Calculated properties

We ran DFT-PBEsol on Pt5Cu [Amm2] and found that its unit cell volume (Z = 2) is 175.1 Å³ and its volume per atom is 14.59 Å³.